Simulation summary

Q: What does r2SCAN meta-GGA give for tetragonal Pt2Be in I4/mmm?
A: The net spin moment is 0.0 μ_B/atom.

Q: What does GGA-PBE give for orthorhombic Hf2WCoB4 in Immm?
A: The net spin moment is 0.0 μ_B/atom.